Computed values

Crystal  Space group  Functional  Gravimetric heat capacity at constant volume (298 K) [J/(g K)]
scandium iodate  R-3  r²SCAN+rVV10  0.433
calcium tin nitride CaSnN2  R-3m  DFT (r2SCAN)  0.424
spinel magnesium cobaltite  -  r²SCAN+U  0.566
cesium ytterbium chloride Cs2YbCl4  I4/mmm  r²SCAN+rVV10  0.292
germanium monosulfide  P3m1  r²SCAN+rVV10  0.437
silver metasilicate  P2_12_12_1  DFT (r2SCAN)  0.384
SrV10O15  Cmce  r²SCAN+U  0.583
barium gold oxide Ba5Au2O8  I4/mmm  DFT (r2SCAN)  0.268
Cd2TeS  P-4m2  r²SCAN+rVV10  0.248
Sr3TbRhO6  R-3c  DFT (r2SCAN)  0.368
Ag2TeSe2S  Cc  r²SCAN+rVV10  0.270
magnesium aluminum chromium sulfide Mg2AlCr3S8  R-3m  DFT (r2SCAN)  0.621
indium(I) tetrafluoroborate  Pnma  DFT (r2SCAN)  0.546
LaCaPS  R3m  r²SCAN+rVV10  0.384
ZrOSe  P2_13  DFT (r2SCAN)  0.347
manganese chromium oxide MnCrO3  P-1  r²SCAN+U  0.590
SrEr2O4  Pnma  DFT (r2SCAN)  0.300
stannite Cu2ZnGeS4  I-42m  DFT (r2SCAN)  0.457
cesium lithium chloride CsLi2Cl3  Pbcn  r²SCAN+rVV10  0.536
KNaCuSi4O10  P-1  DFT (r2SCAN)  0.712
barium calcium gallium oxide BaCaGa4O8  Imm2  DFT (r2SCAN)  0.459
K3OI  Pm-3m  r²SCAN+rVV10  0.459
gamma-eucryptite (AlLiSiO4)  -  DFT (r2SCAN)  0.874
GaZn2SbO6  R3  DFT (r2SCAN)  0.455
yttrium scandate  P6_3cm  DFT (r2SCAN)  0.535
silver cadmium aluminum sulfide AgCd2AlS4  I-42m  DFT (r2SCAN)  0.369
silver bismuth oxide Ag2BiO3  Pnn2  DFT (r2SCAN)  0.277
BiLaCaSrO6  Pc  DFT (r2SCAN)  0.363
Sr2GeSe4  Ama2  r²SCAN+rVV10  0.296
strontium erbium rhodium oxide Sr3ErRhO6  R-3c  DFT (r2SCAN)  0.362
In(TeO3)Cl  P21/c  r²SCAN+rVV10  0.374
FeBa2O3F  P4/nmm  r²SCAN+U  0.382